Laboratory data

## KCoF3 (cubic, Pm-3m, Z = 1, single crystal, 294.6 K, X-ray Bond technique)
Measured results
volume of the conventional unit cell: 67.39 Å³, or 13.48 Å³ per atom